Calculated properties

## BaRh2AsP [Cmcm]
r2SCAN results
second-order elastic constant C44: 33.6 GPa
second-order elastic constant C55: 50.8 GPa
second-order elastic constant C66: 27.9 GPa

## Ti2V2GaC3 [P63/mmc]
r2SCAN results
ΔEf: -0.80 eV atom⁻¹

## AcBiOS₂ [P4/nmm, no. 129]
r²SCAN shifted to the HSE06 gap + spin-orbit coupling results
calculated E_onset − Eg: 0.00 eV
E_onset (direct absorption, α = 10/μm): 1.43 eV
589 nm absorption coefficient due to k-conserving transitions: 46 per μm
maximum theoretical PV efficiency for a 0.5-micrometer-thick absorber (direct absorption only): 25.7 %

## MgRuAs [Pnma, no. 62]
r2SCAN results
imaginary part of the interband dielectric function at 3 eV: 13
imaginary part of the interband dielectric function at 5 eV: 7.8

## Ca₂CoSi [Fmm2, no. 42]
r²SCAN+rVV10 results
3d-projected local density of states at the Fermi level per eV per calcium atom: 0.37
3d-projected local density of states at the Fermi level per eV per cobalt atom: 1.08
3p-projected local density of states at the Fermi level per eV per silicon atom: 0.57

## AgAlSiSe₄ [I4̄, no. 82], point defect V_Si
HSE06 results
remark: further charges may be stable
(+1/+2) charge transition level above the VBM: 0.76 eV
(+1/+2) charge transition level below the CBM: 2.18 eV
(0/+1) charge transition level above the VBM: 0.78 eV
donor ionization energy (0/+1): 2.15 eV
acceptor ionization energy (-1/0): 1.48 eV
(-1/0) charge transition level below the CBM: 1.46 eV

## wolframite-type ScTaO₄, point defect Nb_Sc, on 1 of 4 sublattice sites
HSE06 results
remark: doubtful
highest spin magnetic moment among all atomic sites: 1.116 Bohr magnetons

## Fr2NbAt6 [I4/mmm]
r²SCAN+rVV10 shifted to the HSE06 gap results
calculated E_onset − Eg: 0.71 eV
E_onset (direct absorption, α = 10/μm): 2.06 eV
589 nm absorption coefficient due to k-conserving transitions: 22 per μm
maximum theoretical PV efficiency for a 0.5-micrometer-thick absorber (direct absorption only): 15.0 %

## C₁₂H₁₄I₂N₂O₈ [P1̄, no. 2]
r²SCAN+rVV10 results
closest C–H contact distance: 1.08 Å
closest C–N contact distance: 1.35 Å
closest O–I contact distance: 1.78 Å

## PdNi [P3m1, no. 156], (112̄0) slab, 7.9 Å thick film
r2SCAN results
surface energy per unit area: 1.83 J/m2

## Rb₂CeCu₃Te₅ [C2/m, no. 12]
r²SCAN+rVV10 results
N(EF): 0.33 per eV per atom

## Mg₆Pt₂In [Immm, no. 71]
r2SCAN results
reflectivity for light of wavelength 450 nm: 68 %
reflectivity for light of wavelength 550 nm: 76 %
reflectivity for light of wavelength 633 nm: 77 %
reflectivity for light of wavelength 650 nm: 77 %